Computed values

At the r2SCAN+rVV10 level, K3La2PaSe6 (C2/m, No. 12) shows an electric field gradient (EFG) Vzz at lanthanum nuclei of 3.75 ×10²¹ V/m², a η of the EFG at La of 0.01, a La quadrupolar coupling constant CQ (absolute value) of 18.7 MHz and a highest zero-field quadrupole resonance frequency of the La nuclei of 4.00 MHz.
According to hybrid DFT (HSE06), AgNiF5 (C2/c, No. 15) has a largest magnitude of the magnetisation integrated over one Ni-centred atomic sphere of 1.71 μB.
At the r2SCAN+rVV10 level, C13H17NO3S3 (P-1, No. 2) shows an electron DOS effective mass of 6.2 m_e, a NC (300 K) of 3.9e+20 cm^-3, a ΔE to next CB of 0.00 eV, a hole density-of-states effective mass of 17 m_e, an effective density of states in the valence band at 300 K of 1.8e+21 cm^-3 and an energy spacing of the two uppermost valence bands of 0.13 eV.
At the r2SCAN with HSE06 band edges level, interstitial Pt in MgPdPt2O6 (Cmmm) (remark: further charges may be stable) shows a number of unpaired electrons (q = +2) of 0.00 and a number of unpaired electrons (q = +1) of 1.
At the r2SCAN+U level, Mn2O(BO3) (P21/c, No. 14) shows a formation energy from the elements of -2.31 eV atom⁻¹.
According to TASK, Sn2SSeTe2 (P3m1, No. 156) has an average DOS within approximately ±0.2 eV of the Fermi level of 0.492 states/eV per atom.
According to DFT (r2SCAN), Pu2C3-type cerium sesquicarbide has a 5d-projected local density of states at the Fermi level per eV per cerium atom of 0.35, a 4f-projected local density of states at the Fermi level per eV per cerium atom of 1.03 and a 2p-projected local density of states at the Fermi level per eV per carbon atom of 0.21.
At the hybrid DFT (HSE06) level, Cs2RbYF6 (P-1, No. 2) shows a theoretical min. direct gap of 8.61 eV and a theoretical Eg (with SOC) of 8.44 eV.
At the r2SCAN with HSE06 band edges level, a Ba-site vacancy (V_Ba) in barium dititanate (Pnma, No. 62) (at the chemical potential limit most favorable to the defect) shows a defect formation energy at the valence band maximum (q = +4) of -0.35 eV, a defect formation energy at the valence band maximum (q = +3) of -0.15 eV, a defect formation energy at the valence band maximum (q = +2) of 0.86 eV, a defect formation energy at the valence band maximum (q = +1) of 2.33 eV and a defect formation energy at the valence band maximum (q = -2) of 6.83 eV.
At the r2SCAN+rVV10 level, Sn2Bi2STe4 (R3m, No. 160) shows a reciprocal of the direction-averaged inverse hole effective mass of 0.287 m_e.
According to r2SCAN+rVV10, gallium-arsenic-sulfur glass (30 at.% Ga, 5 at.% As and 65 at.% S) (remark: a learned potential made the glass; this method failed its lab check; its conductivities tend to be low) has an Allen–Feldman thermal conductivity κAF at 300 K of 0.250 W/(m K) and a thermal diffusivity κ/(ρc) at 300 K of 0.160 mm²/s.
According to DFT (r2SCAN), Pd5Pt2Cu (Immm) has a mean Bader effective charge QB of Pd of 0.02 e, a mean Bader effective charge QB of Pt of -0.22 e and a mean Bader effective charge QB of Cu of 0.36 e.
According to DFT (r2SCAN), Y2Au3Ga4Al (P-4m2, No. 115) has a V/N of 19.2 Å^3/atom.
According to DFT (r2SCAN), Co3Ir (Pmm2, No. 25) has an elastic tensor component C11 of 266 GPa, an elastic tensor component C12 of 133 GPa, an elastic tensor component C13 of 218 GPa, an elastic tensor component C22 of 434 GPa, an elastic tensor component C23 of 154 GPa and an elastic tensor component C33 of 402 GPa.
According to DFT (r2SCAN), ScAgGaSn (Pmmm) has a R(450 nm) of 59 %, a R(550 nm) of 63 %, a R(633 nm) of 60 % and a R(650 nm) of 60 %.
According to a dielectric-dependent hybrid + SOC, the interface of strontium hafnate with lanthanum scandate on a (001) BaSnO3 substrate has a valence band offset ΔEv (positive if lower in LaScO3) of -0.521 eV, a theoretical band gap of SrHfO3 of 6.383 eV and a theoretical band gap of LaScO3 of 6.044 eV.
According to r2SCAN+D3(BJ), Zr2SnTiTe8 (C2/m, No. 12) (+3% biaxial (001) strain at constant perpendicular cell length) has an average DOS within approximately ±0.4 eV of the Fermi level of 0.395 states/eV per atom and an avg. in-plane stress (+ = tension) of 2.272 GPa.
At the r2SCAN+U level, Ag3NiNbO5 (P2/c, No. 13) (remark: the magnetic order is undecided) shows a magnetic moment of 0.00 μ_B/atom.
At the r2SCAN+rVV10 level, Fr2PuO5 (P4/mmm, No. 123) shows an energy above hull (E_hull) of 87 meV atom⁻¹, a crystallographic density Dx of 6.51 g/cm³, a formation energy with SOC of -2.160 eV atom⁻¹ and a density of states at the Fermi energy including spin-orbit interaction of 0.73 per eV per atom.
At the DFT (r2SCAN) level, Fe15GaGe4 (P4/mmm, No. 123) shows a modulus of rigidity of 71.8 GPa, an E-modulus of 188 GPa, a negative ratio of transverse to axial strain of 0.31, a crystallographic density Dx of 8.13 g/cm³, a bulk modulus B of 164 GPa and an AU of 1.8.
According to r2SCAN+rVV10, Ra3USe7 (Imm2, No. 44) has a splitting between the top valence band and the next same-spin band of 0.10 eV.
According to r2SCAN+rVV10, Tl4LaF7 (C2/m) has an energy above hull (E_hull) of 132 meV atom⁻¹, a cohesive energy per atom of 4.30 eV atom⁻¹, a crystallographic density Dx of 7.42 g/cm³ and a formation energy with SOC of -2.589 eV atom⁻¹.
At the r2SCAN with HSE06 band edges level, an Ag-site vacancy (V_Ag) in La2Ag2O2TeSe (P4mm, No. 99) (at the chemical potential limit most favorable to the defect) (remark: further charges may be stable) shows a defect formation enthalpy with the Fermi energy at midgap of -0.32 eV.
According to r2SCAN+rVV10, iridium-193 Mössbauer spectra of IrAsS4 (C2/m, No. 12) has an isomeric shift of iridium referred to Ir metal of -0.40 mm/s.